DFT results

Calculations on Ni4Cu5 (I4/mmm) with DFT-r2SCAN yield a unit cell volume of 197.6 Å³ and a number of formula units Z of 2.

With PET-OMat-S (machine-learned potential), we obtain for ZrB12 (Fm-3m) a conventional cell volume (52 atoms) of 405.9 Å³.

Calculations on W₂Ir₇Tl (I4/mmm) with DFT-r2SCAN yield a cell volume of 656.8 Å³ and a number of atoms in the cell of 40.

Calculations on Al₂PAs (Pmn2₁) with DFT-PBEsol yield a unit-cell volume of 172.9 Å³ and a number of formula units Z of 2.

Calculations on Cu₄Si (I4/m) with DFT-PBEsol yield a cell volume V of 116.0 Å³ and a number of formula units Z of 2.

With r2SCAN+U, we obtain for MnTa₂O₆ (P2/c) a unit-cell volume (Z = 4) of 422.6 Å³ and a volume per atom of 11.74 Å³.

With PBEsol+SOC, we obtain for D022 VAl₃ (I4/mmm) a cell volume of 115.4 Å³ and a number of formula units Z of 2.

Calculations on W₃Mo₅ (Pmm2) with DFT-r2SCAN yield a conventional cell volume (8 atoms) of 125.9 Å³.

Calculations on diamond cubic Si with WC yield a cell volume V of 160.8 Å³ and a number of atoms in the cell of 8.

With DFT-HSE06, we obtain for SrZrN₂ (R3̄m) a conventional cell volume (hexagonal axes) of 173.0 Å³ and a number of formula units Z of 3.

Calculations on VMo₃ (P4/mmm) with HSE12 yield a unit cell volume of 58.91 Å³, a number of formula units Z of 1 and a volume per atom of 14.73 Å³.

With DFT (LDA), we obtain for double perovskite Cs₂NaBiCl₆ a unit-cell volume of 1170 Å³ and a number of atoms in the cell of 40.

Calculations on Tl2ZnF4 (I4/mmm) with DFT-HSE06 yield a cell volume V of 245.2 Å³ and a number of atoms in the cell of 14.

With DFT-PBEsol, we obtain for NiMn₂Zn (P4/mmm) a volume of the unit cell (4 atoms) of 49.12 Å³.

Calculations on HfNb₅N₆ (R32) with DFT-PBEsol yield a cell volume (hexagonal axes, Z = 3) of 380.2 Å³.

With SevenNet-0 (machine-learned potential), we obtain for D03-ordered Fe₃Al a unit cell volume of 189.3 Å³ and a number of formula units Z of 4.

With DFT-r2SCAN, we obtain for Heusler Co₂MnGa (Fm3̄m) a unit cell volume of 182.9 Å³ and a number of atoms in the cell of 16.

With DFT-PBE, we obtain for ScNbSi4 (Amm2) a volume of the unit cell (Z = 2) of 189.5 Å³ and a volume per atom of 15.79 Å³.

Calculations on FrBiO₂ (C2/c) with r2SCAN+rVV10 yield a volume of the conventional unit cell of 396.3 Å³ and a number of formula units Z of 4.

Calculations on SrCaAu₂Sn₂ (P3̄m1) with BEEF-vdW yield a unit cell volume of 161.3 Å³, a number of formula units Z of 1 and a volume per atom of 26.88 Å³.

With DFT-PBEsol, we obtain for MgLa₂GaN (P4/mmm) a unit cell volume (Z = 1) of 110.1 Å³.

Calculations on BaCa₂Zn₃Si₃ (P6̄m2) with DFT-r2SCAN yield a conventional cell volume (Z = 1) of 207.5 Å³ and a volume per atom of 23.06 Å³.

Calculations on AgFeS₂ (P6₃/mmc) with MACE-MPA-0 (machine-learned potential) yield a conventional cell volume (Z = 2) of 136.8 Å³.

With DFT-r2SCAN, we obtain for TlBiTe2 (R-3m) a conventional cell volume (hexagonal axes) of 428.1 Å³ and a number of atoms in the cell of 12.

With DFT-PBEsol, we obtain for CdPbSSe (R3m) a unit cell volume (hexagonal axes, Z = 3) of 285.0 Å³.

With DFT-r2SCAN, we obtain for MgPd₂Ag₆ (C2/m) a conventional cell volume (Z = 2) of 299.9 Å³.

With MACE-MPA-0 (machine-learned potential), we obtain for CuSiO₃ (R32) a cell volume (hexagonal axes) of 271.5 Å³ and a number of atoms in the cell of 30.

Calculations on SnN₃ (R3̄m) with DFT (LDA) yield a conventional cell volume (hexagonal axes, Z = 6) of 254.9 Å³.

With TM, we obtain for NbFeSb (P6₃mc) a volume of the conventional unit cell of 98.99 Å³ and a number of formula units Z of 2.

Calculations on SrAsH (P2₁/m) with PBEsol+SOC yield a unit cell volume of 128.2 Å³ and a number of atoms in the cell of 6.

With r2SCAN+D3(BJ), we obtain for Hf₂PSe₂ (R3̄m) a unit cell volume (hexagonal axes) of 327.1 Å³ and a number of atoms in the cell of 15.

With PBE+D3(BJ), we obtain for In3GaSe3S (P3m1) a cell volume V of 218.2 Å³ and a number of atoms in the cell of 8.